Calculated properties

We ran r2SCAN+rVV10 on Rb2K5O2Br3 in I4/mmm and found that its electric field gradient V_zz at Rb is -9.44 ×10²¹ V/m², its quadrupole asymmetry parameter for rubidium is 0.00, its Rb quadrupolar coupling magnitude is 30.5 MHz, its position of the highest-frequency peak in the rubidium NQR spectrum is 15.2 MHz, its electric field gradient V_zz at O is 0.33 ×10²¹ V/m² and its quadrupole asymmetry parameter for oxygen is 0.00.

We ran r2SCAN+rVV10 on Ba1 Br5 Pd1 in C2/c and found that its width of the photon-energy range with hyperbolic dispersion is 1.46 eV and its average interband dielectric loss factor ε″ over the 800–2500 nm band is 1.6.

We ran r2SCAN+rVV10 on Cl1 Mo1 O2 in Cm and found that its average volume per atom is 16.6 Å³ per atom.

When F22 Sr5 Zr3 in P21212 is calculated with r²SCAN, the largest squared electromechanical coupling factor for thickness-shear vibration is 0.1 %, the maximum clamped-film piezoelectric constant e_31,f is 0.10 C/m2 and the (e_31,f²/ε)_max is 0.11 GPa.